{"compound": "hexagonal Zr2N2Se", "space_group": "P63/mmc", "method": "r2SCAN meta-GGA", "dimensionless Fröhlich coupling strength for electrons": 0.648, "polaron binding energy E_pol (electron) [meV]": 40, "polaron effective mass m*_p (electron) [mₑ]": 0.47, "hole Fröhlich coupling constant": 0.669, "E_b (hole polaron) [meV]": 42, "polaron-renormalized hole effective mass [mₑ]": 0.53}
{"compound": "monoclinic Y2MgPdO6", "space_group": "P21/c", "method": "r2SCAN meta-GGA", "dimensionless Fröhlich coupling strength for electrons": 3.59, "polaron binding energy E_pol (electron) [meV]": 224, "polaron effective mass m*_p (electron) [mₑ]": 7.2, "effective LO phonon energy ħω_LO [meV]": 60}
{"compound": "hexagonal NdPO4 (neodymium phosphate)", "space_group": "P6222", "method": "r2SCAN meta-GGA", "dimensionless Fröhlich coupling strength for electrons": 3.31, "polaron binding energy E_pol (electron) [meV]": 206, "polaron effective mass m*_p (electron) [mₑ]": 1.7, "hole Fröhlich coupling constant": 7.16, "effective LO phonon energy ħω_LO [meV]": 59}
{"compound": "cubic Rb2SeCl6", "space_group": "Fm-3m", "method": "r2SCAN+rVV10 and r2SCAN", "dimensionless Fröhlich coupling strength for electrons": 2.60, "polaron binding energy E_pol (electron) [meV]": 65, "polaron effective mass m*_p (electron) [mₑ]": 0.88, "effective LO phonon energy ħω_LO [meV]": 24}
{"compound": "monoclinic Ge(SeO3)2", "space_group": "P21/c", "method": "r2SCAN meta-GGA", "dimensionless Fröhlich coupling strength for electrons": 2.40, "polaron binding energy E_pol (electron) [meV]": 173, "polaron effective mass m*_p (electron) [mₑ]": 1.6, "hole Fröhlich coupling constant": 5.17, "E_b (hole polaron) [meV]": 393, "effective LO phonon energy ħω_LO [meV]": 70}
{"compound": "trigonal ZnO (zinc oxide)", "space_group": "P3m1", "method": "r2SCAN meta-GGA", "dimensionless Fröhlich coupling strength for electrons": 0.709, "polaron binding energy E_pol (electron) [meV]": 50, "polaron effective mass m*_p (electron) [mₑ]": 0.22, "hole Fröhlich coupling constant": 2.13, "E_b (hole polaron) [meV]": 152}
{"compound": "cubic Y2(CO3)3 (yttrium carbonate)", "space_group": "I213", "method": "r2SCAN meta-GGA", "dimensionless Fröhlich coupling strength for electrons": 11.0, "hole Fröhlich coupling constant": 8.24, "effective LO phonon energy ħω_LO [meV]": 55}
{"compound": "tetragonal AgBiMo2O8", "space_group": "I-4", "method": "r2SCAN meta-GGA", "dimensionless Fröhlich coupling strength for electrons": 5.07, "polaron binding energy E_pol (electron) [meV]": 206, "effective LO phonon energy ħω_LO [meV]": 38}
{"compound": "orthorhombic YMgO(BO3)", "space_group": "Pnma", "method": "r2SCAN meta-GGA", "dimensionless Fröhlich coupling strength for electrons": 3.49, "polaron binding energy E_pol (electron) [meV]": 193, "polaron effective mass m*_p (electron) [mₑ]": 1.4, "hole Fröhlich coupling constant": 7.05, "effective LO phonon energy ħω_LO [meV]": 52}
{"compound": "hexagonal LaInO3 (lanthanum indate)", "space_group": "P63cm", "method": "r2SCAN meta-GGA", "dimensionless Fröhlich coupling strength for electrons": 1.67, "polaron binding energy E_pol (electron) [meV]": 104, "polaron effective mass m*_p (electron) [mₑ]": 0.58, "effective LO phonon energy ħω_LO [meV]": 61}
{"compound": "orthorhombic Ca4BiNTe", "space_group": "Cmcm", "method": "r2SCAN+rVV10 and r2SCAN", "dimensionless Fröhlich coupling strength for electrons": 0.866, "polaron binding energy E_pol (electron) [meV]": 30, "polaron effective mass m*_p (electron) [mₑ]": 0.37, "hole Fröhlich coupling constant": 0.874, "E_b (hole polaron) [meV]": 30, "polaron-renormalized hole effective mass [mₑ]": 0.39}
{"compound": "orthorhombic Li3VO4 (lithium orthovanadate)", "space_group": "Pnma", "method": "r2SCAN meta-GGA", "dimensionless Fröhlich coupling strength for electrons": 10.3, "effective LO phonon energy ħω_LO [meV]": 85}